First-principles data

crystal & symmetry & theory & remark & result \\
\hline
Cu4CdZnP16 & P-1, No. 2 & r2SCAN+rVV10 & - & cell volume 381.7 Å³; number of formula units Z 1 \\
C7H6BrNO & P212121, No. 19 & r2SCAN+rVV10 & - & cell volume (64 atoms) 678.4 Å³ \\
SrCaPb & F-43m, No. 216 & DFT (r2SCAN) & - & cell volume (Z = 4) 480.5 Å³ \\
Ti3B4Sb & P-6m2, No. 187 & DFT (r2SCAN) & - & cell volume (8 atoms) 88.96 Å³ \\
NaTiSi2O6 & C2/c & DFT (r2SCAN) & - & cell volume (40 atoms) 438.4 Å³; volume per atom 10.96 Å³ \\
LuSbSe & I4/mmm & mBEEF & - & cell volume 286.8 Å³; number of atoms in the cell 12 \\
MnW2Cl10 & C2/c & r2SCAN+U+rVV10 & - & cell volume 1288 Å³; number of atoms in the cell 52 \\
WTiO4 & Cmmm & PET-OMat-S (machine-learned potential) & doubtful: it relaxed to a cell whose proportions differ from the given one's by over 8% & cell volume 138.4 Å³; number of formula units Z 2 \\
ThCr2Si2-type NpCo2Si2 & - & DFT-PBE & - & cell volume 145.8 Å³; number of atoms in the cell 10; volume per atom 14.58 Å³ \\
SbVO4 & I41/a, No. 88 & DFT (r2SCAN) & - & cell volume 288.0 Å³; number of atoms in the cell 24; volume per atom 12.00 Å³ \\
lutetium nickelate (LuNiO3) & P21/c, No. 14 & r2SCAN+U & - & cell volume 205.6 Å³; number of atoms in the cell 20; volume per atom 10.28 Å³ \\
Sc3LuN & Pm-3m & DFT-PBE & - & cell volume (5 atoms) 98.08 Å³ \\
Sr2HfZrO6 & Pm & DFT-PBEsol & - & cell volume 182.5 Å³; number of atoms in the cell 10 \\
BeMgZn2Te4 & P-42m, No. 111 & r2SCAN+D3(BJ)-ATM & - & cell volume (8 atoms) 222.8 Å³ \\
IrCo3 & Imm2 & DFT-PBEsol & - & cell volume 91.61 Å³; number of formula units Z 2 \\
rock-salt ZnS & Fm-3m & PET-OMAD-S (machine-learned potential) & - & cell volume (Z = 4) 126.4 Å³ \\